crystal, symmetry, method, absorption of a small sphere in water (400 to 700 nm) [μm²/μm³], absorption of a small sphere in water (700 to 1350 nm) [μm²/μm³]
Zr2NiZn3, "P6_3/mmc, #194", r2SCAN, 18, 4.8
HfAgZn, "P-6m2, #187", r2SCAN, 15, 4.3
Y3CoAl3Ge2, P-62m, r2SCAN, 9.7, 3.4
Mg6PdGa, I4/mmm, r2SCAN, 8.6, 2.3
Na2PdPb, C2/m, r2SCAN, 25, 7.6
MgAgAu4Al2, "R-3m, #166", r2SCAN, 12, 3.2
BaMg4Ag4, "I4/m, #87", r2SCAN, 28, 3.8
CrMnFe2, "F-43m, #216", r2SCAN, 11, 3.5
Ti4AlSi7, "I-4m2, #119", r2SCAN, 9.6, 3.7
Nb2GeB, "P6_3/mmc, #194", r2SCAN, 11, 5.4
HfCuGe2, "P4/nmm, #129", r2SCAN, 14, 4.9
La2ZnGa7, "P-4m2, #115", r2SCAN, 11, 3.6
RhZnSn, "P4/nmm, #129", r2SCAN, 19, 5.8
MgZr3Zn4, I4/mmm, r2SCAN, 13, 5.1
SrRhGa, "P4/nmm, #129", r2SCAN, 22, 5.4
Hf3RhPd2Al3, P-62m, r2SCAN, 17, 6.0
Ti5Sb, "P-62m, #189", r2SCAN, 13, 4.2
CaPdCu4, P-6m2, r2SCAN, 24, 4.8
Y2MgTiN, "P4/mmm, #123", r2SCAN, 17, 6.9
Sc2Al3Ge, "R-3m, #166", r2SCAN, 11, 3.2
Y2Rh2In, "C2/c, #15", r2SCAN, 16, 5.7
IrPd3Al4, "P4/mmm, #123", r2SCAN, 28, 5.1
Zr6Pb2O, "P4/mnc, #128", r2SCAN, 15, 4.9
VPdPt2, "P4/mmm, #123", r2SCAN, 8.2, 3.3